Computed values

At the DFT-r2SCAN level, Rb2NaAl3F12 [P21/m] shows a 4p-projected electron count per Rb site in the occupied bands of 6.0, a centroid of the occupied Rb 4p PDOS (E_VBM = 0) of -6.55 eV, a 3p-projected electron count per Al site in the occupied bands of 0.5, a centroid of the occupied Al 3p PDOS (E_VBM = 0) of -3.47 eV, a 2p-projected electron count per F site in the occupied bands of 5.7 and a centroid of the occupied F 2p PDOS (E_VBM = 0) of -1.71 eV.